Q: What does r²SCAN shifted to the HSE06 gap with spin–orbit coupling give for Ca6Bi3As (space group No. 14)?
A: The refractive index at 589 nm (along b) is 3.56, the refractive index at 589 nm (at 47° from a) is 3.59 and the refractive index at 589 nm (at 12° from c) is 3.84.

Q: What does r²SCAN+rVV10 shifted to the HSE06 gap give for Cs3GdO3 (space group C2/m)?
A: The refractive index at 589 nm (at 35° from c) is 1.83, the refractive index at 589 nm (along b) is 1.86 and the refractive index at 589 nm (at 45° from a) is 1.90.

Q: What does r²SCAN shifted to the HSE06 gap give for β-iron tetraphosphide?
A: The refractive index at 589 nm (along b) is 4.36, the refractive index at 589 nm (nearly perpendicular to the bc plane) is 4.40 and the refractive index at 589 nm (at 6° from c) is 4.88.

Task: estimate the r²SCAN+rVV10 shifted to the HSE06 gap result for Cs4AgI2Cl (space group No. 10).
Answer: refractive index at 589 nm (at 13° from a) 1.95, refractive index at 589 nm (at 32° from c) 1.96 and refractive index at 589 nm (along b) 2.01

Q: What does r²SCAN+U shifted to the HSE06 gap give for Li4FeHfO6 (space group No. 5)?
A: The refractive index at 589 nm (at 39° from c) is 1.06, the refractive index at 589 nm (along b) is 1.72 and the refractive index at 589 nm (at 21° from a) is 2.44.

Q: What does r²SCAN+rVV10 shifted to the HSE06 gap give for Tl3SmBi2Se6 (space group No. 12)?
A: The refractive index at 589 nm (nearly perpendicular to the bc plane) is 4.51, the refractive index at 589 nm (along b) is 4.52 and the refractive index at 589 nm (at 9° from c) is 4.73.

Task: estimate the r²SCAN+rVV10 shifted to the HSE06 gap result for CsRb2Sb2Cl9 (space group No. 164).
Answer: refractive index at 589 nm (across c) 2.13 and refractive index at 589 nm (along c) 2.12

Task: estimate the r²SCAN shifted to the HSE06 gap result for TlSc3(BO3)4 (space group No. 155).
Answer: refractive index at 589 nm (across c) 2.03 and refractive index at 589 nm (along c) 1.89